DFT results

Cu1 In1 S1 Se2 Ti1 [Cmcm, orthorhombic] / r²SCAN / elastic constant (C44): 18.2 GPa / elastic constant (C55): 31.2 GPa / elastic constant (C66): 25.2 GPa